V<sub>4</sub>S<sub>5</sub>Te<sub>3</sub> (P3m1) / BEEF-vdW (remark: another spin order may be lower) / magnetic moment 3.93 μB per formula unit
Nb<sub>2</sub>ZrO<sub>7</sub> (C2/c) / DFT (r2SCAN) / net magnetic moment 0.00 μB/formula unit
V<sub>3</sub>Nb<sub>5</sub>Ba<sub>2</sub>O<sub>12</sub> (Cmmm) / DFT (r2SCAN) / total magnetic moment 0.00 μB per formula unit
FePd (Pm-3m) / revPBE (remark: not the ground state) / total spin moment per formula unit 3.42 μB
FeB (Cmcm) / r²SCAN+rVV10 / magnetic moment 1.91 μB per formula unit
Fe2Ir4GaAl (P4/mmm) / DFT (r2SCAN) / total spin moment 9.14 μB per formula unit
CdAcLa<sub>2</sub> (P4/mmm) / r²SCAN+rVV10 / magnetic moment 0.00 μB/formula unit
Co<sub>4</sub>NbTa (F-43m) / DFT (r2SCAN) / M<sub>tot</sub> per f.u. 6.36 μ_B
Li<sub>2</sub>CrCO<sub>7</sub>P (P2<sub>1</sub>) / r²SCAN+U / magnetic moment 0.00 μB/formula unit
DyFe4Si2 (P42/mnm) / hybrid DFT (HSE06) (remark: another spin order may be lower) / net magnetic moment 15.21 μB/formula unit
EuMn2Sb2 (P3m1) / vdW-DF2 (remark: another spin order may be lower) / total spin moment per formula unit 6.98 μB
VHfN<sub>2</sub>F<sub>2</sub> (Pm) / HSE03 (remark: another spin order may be lower) / magnetic moment 1.00 μB per formula unit
HgBaTe<sub>2</sub> (Pa-3) / r²SCAN+rVV10 / total spin moment per formula unit 0.00 μB
Ir<sub>2</sub>YBa<sub>4</sub>NaO<sub>12</sub> (R-3m) / DFT (r2SCAN) (remark: the magnetic order is undecided) / magnetic moment 0.00 μB/formula unit
Ba2SnB6O6S6 (R-3) / DFT (r2SCAN) / magnetic moment 0.00 μB/formula unit
RuNaO<sub>3</sub> (R-3c) / optB86b-vdW (remark: not the ground state) / magnetic moment 0.61 μB/formula unit